DFT results

B2AsSb (space group R3m) (+3% uniaxial strain along [1-100], other dimensions held) was studied in PBEsol, where its energy difference ΔE with respect to the unstrained lattice equals 10.85 meV/atom and its uniaxial stress σ (positive in tension) equals 7.187 GPa.

Within r2SCAN with HSE06 band edges, an interstitial hydrogen atom (Hᵢ) in tetragonal TaLuO₄ (space group I4₁/a, no. 88) is found to have a (+1/-1) defect level above the top of the valence band of 4.02 eV and a (+1/-1) defect level below the bottom of the conduction band of 1.99 eV.